Compound; Space group; System; Theory; Result
CrO4Rh; #109; -; r2SCAN+U; "E above hull 1 meV/atom; total DOS at the Fermi energy 0.15 per eV per atom; γ_bare 2.16 mJ/(mol K²); calculated density 6.07 g cm⁻³"
S4Sc3; #139; -; a learned potential, harmonic, on a structure that the potential relaxed and DFT didn't; "ω_upper/ω_lower of the lowest phonon gap (MLIP, 1 if none) 1; EZP (ML potential) 43.9 meV/atom; vibrational entropy at 298 K from a machine-learning potential 174.3 J/(mol K)"
FeMgO10Ti4; #38; -; r2SCAN+U; "S_vib at 50 K 10 J/(mol K); S_vib at 100 K 50 J/(mol K); S_vib at 200 K 162 J/(mol K); S_vib at 298 K 266 J/(mol K); S_vib at 600 K 502 J/(mol K); S_vib at 1000 K 694 J/(mol K)"
LaP2Y; #123; -; PET-OMAD-S (machine-learned potential); "average linear thermal expansion coefficient at 300 K 17.26 ×10⁻⁶ K⁻¹; Grüneisen γ(300 K) 2.378; Cp at 300 K 97.56 J/(mol K); standard entropy at 298.15 K 133.08 J/(mol K)"
MgO12V5; #1; -; r2SCAN+U; "CV at 50 K 49 J/(mol K); CV at 100 K 137 J/(mol K); CV at 200 K 261 J/(mol K); CV at 298 K 328 J/(mol K); CV at 600 K 407 J/(mol K); CV at 1000 K 432 J/(mol K)"
BaINSr; #166; -; r2SCAN+rVV10; "S_vib at 50 K 25.6 J/(mol K); S_vib at 100 K 66.8 J/(mol K); S_vib at 200 K 123.6 J/(mol K); S_vib at 298 K 160.8 J/(mol K); S_vib at 600 K 228.8 J/(mol K); S_vib at 1000 K 279.2 J/(mol K)"
Mo2Ni3Pt3; #166; 1:1 superlattice; PBEsol+DMFT; coefficient of the T-linear term in the electronic heat capacity 44.496 mJ/(mol K²)
In8Pd4Y; #139; -; r2SCAN; "E above hull 80 meV/atom; cohesive energy Ec 3.56 eV per atom; total DOS at the Fermi energy 0.31 per eV per atom; γ_bare 9.6 mJ/(mol K²); calculated density 9.03 g cm⁻³"